When Ca4Co3Ir3Pb2 [R-3m] (2 + 2 superlattice) is calculated with PBEsol+DMFT (remark: doubtful: the cells may differ in a second way, such as a distortion that only some of them made, so their differences needn't come from the stated change), the γ is 63.64 mJ/(mol K²).
When Cs3W2Cl9 [P63/mmc] is calculated with r2SCAN+U+rVV10, the phonon contribution to the entropy (T = 50 K) is 105 J/(mol K), the phonon contribution to the entropy (T = 100 K) is 241 J/(mol K), the phonon contribution to the entropy (T = 200 K) is 435 J/(mol K), the phonon contribution to the entropy (T = 298 K) is 564 J/(mol K), the phonon contribution to the entropy (T = 600 K) is 802 J/(mol K) and the phonon contribution to the entropy (T = 1000 K) is 979 J/(mol K).
When MgNiAgIn [P-42m] is calculated with PBEsol+DMFT, the γ is 4.920 mJ/(mol K²).
When Gd3RuO7 [Cmc21] is calculated with r²SCAN, the phonon contribution to the entropy (T = 50 K) is 22 J/(mol K), the phonon contribution to the entropy (T = 100 K) is 70 J/(mol K), the phonon contribution to the entropy (T = 200 K) is 167 J/(mol K), the phonon contribution to the entropy (T = 298 K) is 248 J/(mol K), the phonon contribution to the entropy (T = 600 K) is 417 J/(mol K) and the phonon contribution to the entropy (T = 1000 K) is 551 J/(mol K).
When RhNi6Cu [P4/mmm] is calculated with PBEsol+DMFT, the γ is 69.976 mJ/(mol K²).
When Hf2ZnGa [P4/mmm] is calculated with r²SCAN, the E_hull is 101 meV per atom, the cohesive energy per atom is 4.60 eV per atom, the electronic DOS g(E_F) is 0.63 per eV per atom, the bare Sommerfeld coefficient is 5.96 mJ/(mol K²), the density is 11.44 g/cc and the E_form (SOC) is -0.337 eV per atom.
We ran r2SCAN+U on U3O8 [Cmcm] and found that its phonon contribution to the entropy (T = 50 K) is 22 J/(mol K), its phonon contribution to the entropy (T = 100 K) is 76 J/(mol K), its phonon contribution to the entropy (T = 200 K) is 183 J/(mol K), its phonon contribution to the entropy (T = 298 K) is 266 J/(mol K), its phonon contribution to the entropy (T = 600 K) is 438 J/(mol K) and its phonon contribution to the entropy (T = 1000 K) is 573 J/(mol K). As measured, U3O8 (α, Amm2) has a standard entropy of 67.53 cal/(mol K) (298 K, low-temperature calorimetry).
We ran r²SCAN on NaScCu2P2 [P-3m1] and found that its E_hull is 0.0 meV per atom, its cohesive energy per atom is 4.06 eV per atom, its electronic DOS g(E_F) is 0.13 per eV per atom, its bare Sommerfeld coefficient is 1.86 mJ/(mol K²) and its density is 4.22 g/cc.
We ran r²SCAN on MgInGaSn [F-43m] and found that its E_hull is 181 meV per atom, its cohesive energy per atom is 2.48 eV per atom, its electronic DOS g(E_F) is 0.28 per eV per atom, its bare Sommerfeld coefficient is 2.68 mJ/(mol K²), its density is 5.84 g/cc and its E_form (SOC) is 0.074 eV per atom.
We ran r²SCAN on Zr2AgAl [P4/mmm] and found that its E_hull is 59 meV per atom, its cohesive energy per atom is 4.74 eV per atom, its electronic DOS g(E_F) is 0.86 per eV per atom, its bare Sommerfeld coefficient is 8.12 mJ/(mol K²) and its density is 6.80 g/cc.
When ordered Hf0.5Zr1.5InC [P3m1] is calculated with r²SCAN, the E_hull is 1 meV per atom, the cohesive energy per atom is 6.26 eV per atom, the electronic DOS g(E_F) is 0.25 per eV per atom, the bare Sommerfeld coefficient is 2.36 mJ/(mol K²), the density is 8.05 g/cc and the E_form (SOC) is -0.831 eV per atom.
We ran PBEsol+DMFT on Cu2Pd5 [C2/m] and found that its γ is 20.531 mJ/(mol K²).
When TiVPtS6 [Cm] (-2% biaxial strain in the (010) plane) is calculated with PBEsol+DMFT, the γ is 34.209 mJ/(mol K²).
When MgZrN2 [R-3m] is calculated with PET-OMAD-S (machine-learned potential), the orientation-averaged linear thermal expansion coefficient α_L(300 K) is 9.626 ×10⁻⁶ K⁻¹, the macroscopic Grüneisen parameter at 300 K is 1.887, the C_p at 300 K is 77.52 J/(mol K) and the S_298.15 is 66.80 J/(mol K).
We ran r²SCAN on ordered Ba0.5Ca0.5Te [R-3m] and found that its frequency of the lowest Γ-point optical mode (negative values denote imaginary frequencies) is 83.75 cm^-1, its orientation-averaged linear thermal expansion coefficient α_L(300 K) is 14.64 ×10⁻⁶ K⁻¹, its linear thermal expansion coefficient perpendicular to the c axis at 300 K is 14.99 ×10⁻⁶ K⁻¹, its c-axis coefficient of thermal expansion (CTE) at 300 K is 13.96 ×10⁻⁶ K⁻¹, its macroscopic Grüneisen parameter at 300 K is 1.442 and its C_p at 300 K is 49.74 J/(mol K).
When Co2B [I4/mcm] is calculated with PBEsol+DMFT at 600 K with a fixed double counting, the magnetic-ion character at the poorer band edge in DMFT, set to 0 if gapless or if a wide band determines the gap is 0.00 % and the electronic heat capacity coefficient by DMFT is 32.91 mJ/(mol K²). As measured, it has a Sommerfeld coefficient of 13.401 mJ/(mol K²).
We ran r2SCAN+rVV10 on amorphous Sb5Se72Te23 (remark: a learned potential made the glass) and found that its S_vib at T = 300 K is 5.60 k_B per atom and its zero-point energy (ZPE) is 21.4 meV per atom.
When Y6Rh2N [P21/c] is calculated with r²SCAN, the E_hull is 34 meV per atom, the cohesive energy per atom is 5.35 eV per atom, the electronic DOS g(E_F) is 0.79 per eV per atom, the bare Sommerfeld coefficient is 16.74 mJ/(mol K²) and the density is 5.88 g/cc.
We ran PBEsol+DMFT on V2Mn3Al [P4/mmm] and found that its γ is 42.288 mJ/(mol K²).
When Al2SeS2 [I41md] is calculated with r2SCAN+rVV10, the phonon contribution to the entropy (T = 50 K) is 15.5 J/(mol K), the phonon contribution to the entropy (T = 100 K) is 43.0 J/(mol K), the phonon contribution to the entropy (T = 200 K) is 92.5 J/(mol K), the phonon contribution to the entropy (T = 298 K) is 132.0 J/(mol K), the phonon contribution to the entropy (T = 600 K) is 212.0 J/(mol K) and the phonon contribution to the entropy (T = 1000 K) is 274.0 J/(mol K).
We ran r²SCAN on Ca4PtN [C2/c] and found that its E_hull is 93 meV per atom, its cohesive energy per atom is 3.90 eV per atom, its electronic DOS g(E_F) is 0.40 per eV per atom, its bare Sommerfeld coefficient is 5.58 mJ/(mol K²), its density is 4.15 g/cc and its E_form (SOC) is -0.747 eV per atom.
When Ti4O5 [I4/m] (-2% biaxial strain in the (001) plane) is calculated with PBEsol+DMFT, the γ is 11.907 mJ/(mol K²).
When W6Ni6C [Fd-3m] is calculated with r²SCAN, the E_hull is 3 meV per atom, the cohesive energy per atom is 6.48 eV per atom, the electronic DOS g(E_F) is 0.83 per eV per atom, the bare Sommerfeld coefficient is 25.5 mJ/(mol K²), the density is 15.31 g/cc and the E_form (SOC) is -0.055 eV per atom.
We ran r²SCAN on YSc3Zr2 [Cmcm] and found that its E_hull is 76 meV per atom, its cohesive energy per atom is 4.53 eV per atom, its electronic DOS g(E_F) is 1.34 per eV per atom, its bare Sommerfeld coefficient is 19.02 mJ/(mol K²) and its density is 4.39 g/cc.
We ran r²SCAN on Mg4Ag2Zn3 [P-3m1] and found that its E_hull is 74 meV per atom, its cohesive energy per atom is 1.99 eV per atom, its electronic DOS g(E_F) is 0.25 per eV per atom, its bare Sommerfeld coefficient is 5.22 mJ/(mol K²) and its density is 5.41 g/cc.
When MgLuNO [P4/mmm] is calculated with r²SCAN, the S_298.15 is 87.76 J/(mol K).
We ran r2SCAN+rVV10 on Ba2La2Se5 [Cmce] and found that its phonon contribution to the entropy (T = 50 K) is 58.5 J/(mol K), its phonon contribution to the entropy (T = 100 K) is 160.2 J/(mol K), its phonon contribution to the entropy (T = 200 K) is 297.9 J/(mol K), its phonon contribution to the entropy (T = 298 K) is 383.4 J/(mol K), its phonon contribution to the entropy (T = 600 K) is 538.2 J/(mol K) and its phonon contribution to the entropy (T = 1000 K) is 652.5 J/(mol K).
We ran r²SCAN on amorphous Zr58N34Pd8 (remark: a learned potential made the glass; some cells are partly ordered) and found that its electronic DOS g(E_F) is 0.50 per eV per atom and its bare electronic specific heat coefficient is 1.4 ×10⁻⁴ k_B/K per atom.
We ran r2SCAN+rVV10 on amorphous 76ZrO2–17Ta2O5–7HfO2 (mol%) (remark: a learned potential made the glass) and found that its S_vib at T = 300 K is 2.30 k_B per atom and its zero-point energy (ZPE) is 69.7 meV per atom.
We ran r²SCAN on YIn(AsO4)2 [I-4m2] and found that its heat capacity at constant volume (50 K) is 35 J/(mol K), its heat capacity at constant volume (100 K) is 100 J/(mol K), its heat capacity at constant volume (200 K) is 178 J/(mol K), its heat capacity at constant volume (298 K) is 220 J/(mol K), its heat capacity at constant volume (600 K) is 271 J/(mol K) and its heat capacity at constant volume (1000 K) is 288 J/(mol K).
We ran r²SCAN on VCr2B2 [P4/mbm] and found that its E_hull is 83 meV per atom, its cohesive energy per atom is 5.26 eV per atom, its electronic DOS g(E_F) is 0.58 per eV per atom, its bare Sommerfeld coefficient is 6.85 mJ/(mol K²) and its density is 6.44 g/cc.
When Nb2NiSe2S4 [C2/m] is calculated with r2SCAN+rVV10, the heat capacity at constant volume (50 K) is 40.5 J/(mol K), the heat capacity at constant volume (100 K) is 107.1 J/(mol K), the heat capacity at constant volume (200 K) is 176.4 J/(mol K), the heat capacity at constant volume (298 K) is 199.8 J/(mol K), the heat capacity at constant volume (600 K) is 217.8 J/(mol K) and the heat capacity at constant volume (1000 K) is 222.3 J/(mol K).